Calculated properties

* Ba$_{3}$V$_{4}$O$_{13}$ in C2/c: PBEsol cell volume V (Z = 4) 1328 Å³
* Mo2MnRu3Zn2 in Pn-3m: r2SCAN cell volume V (Z = 2) 224.3 Å³
* PtIn$_{6}$Ge$_{2}$O$_{9}$ in Fm-3m: r2SCAN cell volume V 1030 Å³, number of atoms in the cell 72, volume per atom 14.31 Å³
* Pt3Bi2Se2 in C2/m: r2SCAN cell volume V 646.8 Å³, number of formula units Z 4
* Ni$_{4}$SnSi$_{3}$ in Cmm2: HSE06 cell volume V 202.2 Å³, number of formula units Z 2
* LiSr$_{2}$NiN$_{2}$ in Pmmm: HSE06 cell volume V 104.0 Å³, number of atoms in the cell 6
* BaSr3Li4Sb4 in C2/m: r2SCAN cell volume V 700.2 Å³, number of formula units Z 2
* BaSr$_{2}$V$_{2}$O$_{8}$ in R-3m: r2SCAN cell volume V (hexagonal axes) 566.7 Å³, number of formula units Z 3